First-principles data

Ir3CoSb4Te4 (space group No. 146) (-2.4% biaxial strain in the (0001) plane) was studied in PET-OMat-S (machine-learned potential), where its lowest optical phonon frequency at Γ (imaginary shown as negative) equals 81.37 cm-1.